{"formula": "K2UO4 (potassium uranate)", "sg": "I4/mmm", "xc": "DFT (r2SCAN)", "conduction-band density-of-states effective mass [m0]": 31, "effective density of states in the conduction band at 300 K [per cm³]": 4.4e+21, "energy distance from the lowest conduction band to the next [eV]": 0.11, "effective mass of holes [m0]": 5.7, "hole density-of-states effective mass [m0]": 5.6, "Nv at 300 K [per cm³]": 3.3e+20}
{"formula": "Au2Cs5Po", "sg": "I4/mcm", "xc": "DFT (r2SCAN)", "average Bader charge of Cs [e]": 0.67, "average Bader charge of Au [e]": -0.95, "average Bader charge of Po [e]": -1.47}